{"formula": "Sr2AcPaAs4", "sg": "P2/m", "xc": "r2SCAN+rVV10", "density-of-states mass of conduction electrons [m₀]": 0.64, "effective conduction band density of states (300 K) [per cm³]": 1.3e+19, "energy difference between the first and second conduction bands [eV]": 0.07, "effective hole mass [m₀]": 0.47, "hole DOS effective mass [m₀]": 0.53, "effective DOS Nv (T = 300 K) [per cm³]": 9.7e+18}
{"formula": "TlScTe2", "sg": "R-3m", "xc": "r2SCAN+rVV10", "electric field gradient (EFG) Vzz at tellurium nuclei [×10²¹ V/m²]": 3.44, "ηQ(Te)": 0.00}
{"formula": "Pt2PdAl", "sg": "Fmmm", "xc": "DFT-r2SCAN", "remark": "metallic, and in good metals electrons carry most of the heat", "B/G ratio": 3.34, "compressional wave velocity [km s⁻¹]": 4.52, "transverse speed of sound [km s⁻¹]": 2.09, "mean sound speed [km s⁻¹]": 2.35, "θD [K]": 286, "amorphous limit of the lattice thermal conductivity [W m⁻¹ K⁻¹]": 0.81}
{"formula": "RbKTiMoN4", "sg": "Pca2_1", "xc": "DFT-r2SCAN", "total magnetic moment per atom [μB per atom]": 0.00}
{"formula": "Zr3Si2/Si(111) stack, with segregated Zn", "xc": "DFT-r2SCAN", "interfacial energy [J/m²]": 0.74}
{"formula": "ZrO2", "sg": "P42/nmc", "case": "Rh on Zr's site", "xc": "DD-RSH-CAM", "remark": "further charges may be stable", "emission linewidth at 300 K for electron capture by the 0 charge state [eV]": 0.70}
{"formula": "Si2ON2 (disilicon dinitride oxide)", "sg": "Cmc2_1", "case": "boron replacing nitrogen", "xc": "r2SCAN with HSE06 band edges", "remark": "further charges may be stable", "emission linewidth at 300 K for electron capture by the 0 charge state [eV]": 0.68}
{"formula": "(010)-oriented LiLa4NiO8 surface", "sg": "Cmmm", "case": "outermost layer 2 O, subsurface 2 La, from the bulk band edges", "xc": "DFT-HSE06", "surface electron affinity [eV]": 1.84}
{"formula": "GeSi3O8", "sg": "P3221", "case": "interstitial O", "xc": "DFT-HSE06", "(+/0) donor level above the valence band [eV]": 1.34, "(+/0) donor level below the conduction band [eV]": 5.63, "(0/-) acceptor level above the valence band [eV]": 3.83, "(0/-) acceptor level below the conduction band [eV]": 3.14, "(-/2-) double acceptor level above the valence band [eV]": 4.59, "(-/2-) double acceptor level below the conduction band [eV]": 2.38}
{"formula": "MgMn4S8", "sg": "F-43m", "xc": "DFT-r2SCAN", "unscreened intraband plasma energy [eV]": 2.17, "lowest-energy plasmon [eV]": 20.01, "solar-weighted absorptance of an optically thick sample [%]": 65, "daylight transmittance of a 10 nm film [%]": 48, "average interband contribution to Im(ε) in the 800–2500 nm range": 9.5}
{"formula": "CrCl2F4", "sg": "C2/m", "xc": "r2SCAN+rVV10", "NN Cr–F separation [angstrom]": 1.79, "first-neighbor distance r(Cl–Cl) [angstrom]": 1.96}
{"formula": "YbI2", "sg": "P-3m1", "case": "electrons", "xc": "HSE06 + spin-orbit coupling", "largest ratio of power factor to scattering time at 300 K [×10¹⁰ W/(m K² s)]": 16, "largest ratio of power factor to scattering time at 600 K [×10¹⁰ W/(m K² s)]": 47, "largest ratio of power factor to scattering time at 900 K [×10¹⁰ W/(m K² s)]": 78}
{"formula": "KAcSiO4", "sg": "Pnma", "case": "(111) surface", "xc": "DFT-r2SCAN", "surface energy γ [J/m²]": 0.93}
{"formula": "a-O-Si-N (36.4 at.% Si and 18.2 at.% N, balance O)", "case": "carbon interstitial defect, average over sites", "xc": "DFT-HSE06", "remark": "this method missed its lab check in oxides; a learned potential made the glass; HSE06 spreads holes too much in silica", "vertical transition level (0 → -1) relative to the valence band maximum [eV]": 5.39, "vertical (Franck–Condon) 0 → -1 transition level below the CBM [eV]": 0.14, "vertical transition level (-1 → 0) relative to the valence band maximum [eV]": 1.96, "vertical (Franck–Condon) -1 → 0 transition level below the CBM [eV]": 3.57, "vertical transition level (-2 → -1) relative to the valence band maximum [eV]": 2.79, "vertical (Franck–Condon) -2 → -1 transition level below the CBM [eV]": 2.66}
{"formula": "Ca2SBr2", "sg": "R-3m", "xc": "r2SCAN+rVV10", "ΔE_hull [meV atom⁻¹]": 9, "cohesive energy (E_coh) [eV per atom]": 4.46, "mass density [g cm⁻³]": 3.22}
{"formula": "RbF2", "sg": "I4/mmm", "xc": "DFT-HSE06", "lowest ω_opt(Γ) (< 0 if imaginary) [cm^-1]": -46.31}
{"formula": "BaPd3Ga2", "sg": "P6/mmm", "case": "neutral missing barium atom, 36-atom supercell", "xc": "rev-vdW-DF2", "average DOS within approximately ±0.4 eV of the Fermi level [states/eV per atom]": 0.316}
{"formula": "K6Si2O7", "sg": "P2_1/c", "case": "nitrogen replacing oxygen, at (0, 0, 0), Wyckoff 2a", "xc": "DFT-HSE06", "(+/0) donor level above the valence band [eV]": 0.74, "(+/0) donor level below the conduction band [eV]": 4.51, "(0/-) acceptor level above the valence band [eV]": 2.43, "(0/-) acceptor level below the conduction band [eV]": 2.82}
{"formula": "a-Zr0.86Ba0.14O1.86", "xc": "r2SCAN+rVV10", "remark": "a learned potential made the glass; this method failed its lab check; its conductivities tend to be low", "harmonic (Allen-Feldman) thermal conductivity at 100 K [W m⁻¹ K⁻¹]": 0.421, "harmonic (Allen-Feldman) thermal conductivity at 150 K [W m⁻¹ K⁻¹]": 0.590, "harmonic (Allen-Feldman) thermal conductivity at 200 K [W m⁻¹ K⁻¹]": 0.711, "harmonic (Allen-Feldman) thermal conductivity at 250 K [W m⁻¹ K⁻¹]": 0.794, "harmonic (Allen-Feldman) thermal conductivity at 400 K [W m⁻¹ K⁻¹]": 0.922, "harmonic (Allen-Feldman) thermal conductivity at 500 K [W m⁻¹ K⁻¹]": 0.960}
{"formula": "NaPa2UO8", "sg": "F222", "xc": "r2SCAN shifted to the HSE06 gap", "refractive index along the a axis at 589 nm": 2.25, "b-axis refractive index at 589 nm": 2.19, "n (E ∥ c, λ = 589 nm)": 2.22}
{"formula": "CaMgGe", "sg": "Pnma", "case": "conduction electrons", "xc": "r2SCAN + spin-orbit coupling", "remark": "The undoped crystal's own electrons and holes change the coefficient by 10 μV/K or more up to 10¹⁸ per cm³ at 300 K, up to 10¹⁹ at 600 K and up to 10²⁰ at 900 K, and the second set's often at heavier doping and lower temperature too. Those values hang on the gap, and on giving electrons and holes the same relaxation time. r2SCAN usually makes a gap too narrow. HSE06 gives these bands a gap of 0.27 eV", "S (600 K, doping 1e+18 cm⁻³) [uV/K]": -30, "S (600 K, doping 1e+19 cm⁻³) [uV/K]": -165, "S (600 K, doping 1e+20 cm⁻³) [uV/K]": -242, "S (600 K, doping 1e+21 cm⁻³) [uV/K]": -104}
{"formula": "ordered Si0.5Ge0.5", "sg": "Fmmm", "case": "P = 3 GPa", "xc": "M06-SX", "computed band-gap energy [eV]": 0.28, "expt.": "Si0.5Ge0.5 (alloy, amorphous): optical gap 1.43 eV (film, hydrogenated a-Si,Ge:H, about 50 at.% Ge, magnetron sputtered, Tauc plot)"}
{"formula": "SrNd3Ti4O12", "sg": "Pm", "case": "double counting: following, bands: r2scan, kelvin: 600, wavelength: 5000", "xc": "r2SCAN+DMFT at 600 K with no U on the anions", "remark": "4f levels left out", "band gap in the paramagnetic state (DMFT optics) [eV]": 0.0, "R(5000 nm) from DMFT [%]": 88, "absorption coefficient at a wavelength of 5000 nm from dynamical mean-field theory [per μm]": 22.6, "conductivity spectral weight from 0 to 0.5 eV in DMFT, normalised to its band-theory value [%]": 67, "solar absorptance αs of a planar surface (DMFT) [%]": 79, "DMFT luminous transmittance of a 10 nm thick metallic film [%]": 87}
{"formula": "Au2SeBr6", "sg": "C2/c", "xc": "r2SCAN+rVV10", "NN Se–Br separation [angstrom]": 2.39, "NN Au–Br separation [angstrom]": 2.44}